DFT results

- AgAu6Al (space group No. 123): DFT-r2SCAN partial DOS of Ag 4d states at E_F per eV and Ag atom 0.038, partial DOS of Au 5d states at E_F per eV and Au atom 0.10, partial DOS of Al 3p states at E_F per eV and Al atom 0.48